| crystal | symmetry | functional | result |
|---|---|---|---|
| ZnMgSe2 | R-3m | AM05 | cell volume (hexagonal axes) 232.1 Å³; number of formula units Z 3 |
| L21 AlMnPd2 | - | r2SCAN | cell volume (16 atoms) 232.6 Å³; volume per atom 14.54 Å³ |
| VBaO3 | P1 | r²SCAN+U | cell volume 326.0 Å³; number of atoms in the cell 25 |
| Rh3TiZr2 | Immm | PET-OMat-S (machine-learned potential) | volume of the conventional unit cell (12 atoms) 207.5 Å³ |
| VNbF6 | P2/c | r²SCAN+U | unit cell volume 233.9 Å³; number of formula units Z 2; volume per atom 14.62 Å³ |
| NiW2Ti | F-43m | r2SCAN | unit-cell volume 234.9 Å³; number of atoms in the cell 16 |
| NbDyO4 | I4_1/amd | MACE-MPA-0 (machine-learned potential) | conventional cell volume (Z = 4) 362.6 Å³ |
| BaNiO3-type TiBaSe3 | - | rev-vdW-DF2 | volume of the unit cell (Z = 2) 253.6 Å³ |
| ZrHf2S5Se | P3m1 | MACE-MPA-0+D3(BJ) (machine-learned potential) | unit cell volume (9 atoms) 199.6 Å³ |
| Pd2PbTe6 | P-3m1 | r2SCAN | cell volume V 247.2 Å³; number of atoms in the cell 9 |
| type-I clathrate Zn3Ba4Si20 | - | r2SCAN | unit cell volume 1132 Å³; number of atoms in the cell 54 |
| ordered ZnSe0.5Te0.5 | Pmn2_1 | PBEsol | unit cell volume 199.5 Å³; number of atoms in the cell 8; volume per atom 24.94 Å³ |
| B20 NiSi | - | PBE | unit-cell volume (8 atoms) 92.24 Å³ |
| Re4Fe2PtPd3 | P4mm | PBEsol | unit cell volume 139.3 Å³; number of atoms in the cell 10; volume per atom 13.93 Å³ |
| La2Ni3Au4 | Fmmm | PBEsol | unit-cell volume (36 atoms) 639.0 Å³ |
| AuCsTeSe2 | C2/m | r²SCAN+rVV10 | conventional cell volume 665.4 Å³; number of atoms in the cell 20 |
| Cu2ZrY | Fm-3m | r2SCAN | unit-cell volume (Z = 4) 302.9 Å³ |
| arsenopyrite-type RhP2 | P21/c | PBEsol | unit cell volume 178.9 Å³; number of formula units Z 4 |
| Sc2RhB6 | Pbam | r2SCAN | unit-cell volume (Z = 4) 343.4 Å³; volume per atom 9.540 Å³ |
| AlCo2Ta | P4/mmm | SevenNet-0 (machine-learned potential) | unit-cell volume 52.05 Å³; number of formula units Z 1 |
| cubic perovskite ZrBaO3 | - | PBEsol | cell volume V 73.07 Å³; number of atoms in the cell 5 |
| LuLi5F8 | I-4m2 | r²SCAN+SOC | cell volume V (28 atoms) 271.4 Å³ |
| Pb2HfTiO6 | P4/mmm | PBEsol | unit cell volume 130.5 Å³; number of atoms in the cell 10; volume per atom 13.05 Å³ |
| VTaNbC2 | R3m | PBEsol | unit cell volume (hexagonal axes, Z = 3) 175.8 Å³ |
| Sn3TiS4Se4 | P3m1 | SevenNet-0+D3(BJ) (machine-learned potential) | unit cell volume (12 atoms) 271.9 Å³; volume per atom 22.66 Å³ |
| AlGeTe3 | P-31m | rVV10 | unit cell volume (Z = 2) 308.2 Å³; volume per atom 30.82 Å³ |
| YLiS2 | R-3m | PET-OMAD-S (machine-learned potential) | unit-cell volume (hexagonal axes) 235.1 Å³; number of atoms in the cell 12 |
| spinel AlCo2O4 | - | MACE-MPA-0 (machine-learned potential) | unit cell volume (56 atoms) 567.6 Å³ |
| Ga3NAs2 | I-4m2 | PBE | cell volume V 230.1 Å³; number of formula units Z 2; volume per atom 19.17 Å³ |
| WMoBa2O8 | I-4 | PET-OMAD-S (machine-learned potential) | cell volume (24 atoms) 396.0 Å³; volume per atom 16.50 Å³ |
| spinel MgSc2Se4 | Fd-3m | HSE06 | conventional cell volume 1395 Å³; number of formula units Z 8 |
| PtMgSc | Cmcm | r2SCAN | unit cell volume 223.7 Å³; number of atoms in the cell 12 |